Computed values

Formula & Space group & Case & Functional & Remark & Result & experimental value \\
\hline
BeAl$_{2}$SeS$_{3}$ & Imm2 & - & PBE & - & ρ 3.24 g cm⁻³; cohesive energy (E$_{coh}$) 4.17 eV per atom & - \\
Cs4RaU3O12 & Im-3 & - & r2SCAN & - & volume 18.9 Å^3/atom & - \\
Rb$_{3}$NaW$_{2}$O$_{8}$ & P$\bar{3}$m1 & - & r2SCAN & - & E$_{form}$ -2.36 eV per atom & - \\
ZrRe2Si2 & I4/mmm & - & PBE & - & volume 16.3 Å^3/atom & - \\
NaCl-type CsH & - & - & PBEsol & - & polycrystalline Poisson's ratio ν (Hill average) 0.205; aggregate compressional wave velocity V$_{P}$ 2.366 km s⁻¹; transverse sound velocity v$_{t}$ of the polycrystalline aggregate 1.441 km s⁻¹; θ$_{D}$ from elastic constants 151.4 K & - \\
Au on BO2-ended BaZrO3 at −1.5% strain, Pt first & - & - & PBEsol & - & oxide-equivalent thickness of the dead layer 0.296 Å of SiO₂; separation work 2.14 J/m^2 & - \\
NiAs-type SnCu & - & +2% [0001] uniaxial strain & LDA & doubtful & uniaxial stress (+ tensile, − compressive) 2.609 GPa & - \\
Rb2Te & P63/mmc & at 4.5 GPa & LDA & - & lowest optical-branch frequency at the BZ center (negative for an imaginary mode) 52.40 cm-1 & - \\
Na$_{2}$Be$_{2}$AsP & Pmma & - & HSEsol & - & calculated E$_{g}$ 1.90 eV & - \\
CuFeO(AsO4) & C2/c & element: Fe & r2SCAN+U+V & - & mean Hubbard parameter U from r2SCAN linear-response calculations 5.45 eV; r2SCAN linear-response inter-site V averaged over the ligands 1.04 eV & - \\
Cs2RbCl2 & R-3m & - & rev-vdW-DF2 & - & net magnetic moment μ 0.00 Bohr magnetons per atom & - \\
Pb$_{2}$DyTaO$_{6}$ & Pnma & - & r2SCAN & - & E$_{form}$ -2.61 eV per atom & - \\
cubic ZrB & - & - & PBEsol & - & bulk elastic modulus 170 GPa & - \\
RbInW$_{2}$O$_{8}$ & P$\bar{3}$m1 & - & HSE06 & - & E$_{form}$ -2.09 eV per atom & - \\
Ti$_{2}$CuGa & P4/mmm & - & PBE & doubtful & average Fermi velocity 2.654 10⁵ m/s & - \\
NaInS2 & R-3m & - & the Wannier-Mott model (on r2SCAN's masses and permittivity) & - & Wannier exciton Bohr radius a$_{X}$ 9.2 Å; exciton binding energy E$_{b}$ (Wannier–Mott model) 0.147 eV & - \\
ordered Bi$_{2}$Te$_{1.5}$Se$_{1.5}$ & R3m & - & r2SCAN+D4 & - & volume 32.3 Å^3/atom & - \\
2H-VS$_{2}$ & - & sheet, 2L & PBE+D3(BJ) & - & cleaving energy 0.58 J/m^2 & - \\
φ-AgIn$_{2}$ & I4/mcm & - & phonons alone in r2SCAN, at 300 K & - & mean free path of conduction electrons at 300 K with the r2SCAN meta-GGA 7.8 nm & - \\
Cs$_{4}$AsI & I4$_{1}$/amd & - & r2SCAN+rVV10 & - & net magnetic moment μ 0.00 Bohr magnetons per atom & - \\
B2 KF & - & - & HSE06 & - & calculated E$_{g}$ 9.12 eV & KF (rocksalt, Fm-3m): band gap 10.7 eV \\
Nd$_{2}$Cu$_{2}$O$_{5}$ & Pbam & - & r2SCAN & - & ρ 7.65 g cm⁻³; energy relative to competing phases 33 meV atom⁻¹ & - \\
Mo$_{3}$Ir & P$\bar{6}$m2 & - & r2SCAN & - & volume 15.4 Å^3/atom & - \\
B2 ZrZn & - & - & PET-OMAD-S (machine-learned potential) & - & modulus of rigidity (Hill average) 34.30 GPa; Young's modulus E in the Hill approximation 93.27 GPa; C$_{11}$ 127.4 GPa; C$_{12}$ 102.6 GPa; C$_{44}$ 65.86 GPa; polycrystalline Poisson's ratio ν (Hill average) 0.360 & - \\